Simulation summary

Task: estimate the r2SCAN+rVV10 result for Se<sub>2</sub>Si (I4/mcm).
Answer: energy above hull 30 meV/atom, cohesive energy 3.88 eV/atom and density 3.42 g/cm³
In the lab, Se2Si (Ibam) shows a density of 3.65 g/cm³. In the lab, Se2Si (phase not stated) shows a cohesive energy of 3.61 eV per atom (heats of formation).

Q: What does r2SCAN give for CuLa<sub>2</sub>Zn<sub>16</sub> (R3m)?
A: The states at the Fermi level per eV per atom of its element (La 5d) is 0.90, the states at the Fermi level per eV per atom of its element (La 4f) is 0.10, the states at the Fermi level per eV per atom of its element (Cu 3d) is 0.079 and the states at the Fermi level per eV per atom of its element (Zn 3d) is 0.007.

Q: What does r2SCAN give for FeHf<sub>2</sub>Rh (P4/mmm)?
A: The shear modulus is 63.3 GPa, the Young's modulus is 169 GPa, the Poisson ratio is 0.34, the density is 13 g/cm³, the hydrostatic bulk modulus is 172 GPa and the universal anisotropy index is 0.05.

Task: estimate the LDA result for lithium gold molybdenum oxide (LiAuMoO₄) (I4̄) (remark: doubtful: it relaxed to a cell whose proportions differ from the given one's by over 8%).
Answer: mean electron effective mass 0.76 m_e

Task: estimate the r2SCAN result for BaCu3O4 (Cmmm).
Answer: mean on site force constant (Ba) 91 N/m, mean on site force constant (Cu) 240 N/m and mean on site force constant (O) 163 N/m

Task: estimate the r2SCAN result for AuGe<sub>2</sub>La<sub>5</sub> (I4/mcm).
Answer: resistivity times mean free path along worst axis 37.9 ×10⁻¹⁶ Ω m² and spin polarisation of current 14 %

Q: What does r2SCAN+rVV10 give for rhombohedral LaAlO<sub>3</sub> (11-20) covered by Ho<sub>2</sub>O<sub>3</sub> (110)?
A: The work of separation is 2.42 J/m², the shortest distance across is 1.87 Å and the interface dipole is -1.30 eV.

Task: estimate the r2SCAN result for a small electron polaron in 2H-AlCuO<sub>2</sub> (remark: no self-trapped carrier was found).
Answer: trapping energy 0.00 eV

Task: estimate the r2SCAN+rVV10 result for Na(CH4ON2)Cl·H2O (C2).
Answer: mean Bader basin volume (Na) 8.5 Å³, mean Bader basin volume (C) 4.2 Å³, mean Bader basin volume (O) 18.6 Å³, mean Bader basin volume (N) 17.9 Å³, mean Bader basin volume (H) 2.9 Å³ and mean Bader basin volume (Cl) 34.4 Å³

Task: estimate the r2SCAN result for Ag<sub>4</sub>Ca<sub>3</sub>Ga<sub>4</sub> (Immm).
Answer: states at the Fermi level 0.44 per eV per atom

Q: What does r2SCAN+rVV10 give for KTlMgBr6 (P-31c)?
A: The mean Bader basin volume (K) is 22.0 Å³, the mean Bader basin volume (Tl) is 19.5 Å³, the mean Bader basin volume (Mg) is 5.9 Å³ and the mean Bader basin volume (Br) is 40.5 Å³.

Task: estimate the r2SCAN + spin-orbit coupling result for Cs<sub>3</sub>HTe (Pm-3m).
Answer: valence split off energy 0.69 eV, valence spin splitting 0.00 meV, valence spin splitting coefficient α 0.00 eV Å, conduction spin splitting 0.00 meV and conduction spin splitting coefficient α 0.00 eV Å

Task: estimate the r2SCAN result for Pb2CuNpO6 (C2/m).
Answer: nearest neighbours (Np–O) 1.92 Å, nearest neighbours (Cu–O) 1.97 Å and nearest neighbours (Pb–O) 2.53 Å

Task: estimate the r2SCAN + spin-orbit coupling result for Fe2Ga (P63/mmc).
Answer: magnetic anisotropy constant 1.30 MJ/m³, magnetic anisotropy energy 0.15 meV per magnetic atom, magnetic anisotropy field 2.0 T, magnetic hardness parameter 0.80, bound on the energy product 508 kJ/m³ and spin magnetisation 1.60 T

Q: What does r2SCAN give for Ni<sub>8</sub>Pt (I4/mmm)?
A: The magnetisation is 0.76 T and the spin polarisation at Fermi level is -76 %.

Task: estimate the PBEsol result for Ge<sub>2</sub>Tc<sub>5</sub>W<sub>2</sub> (P3m1).
Answer: volume 14.3 Å³/atom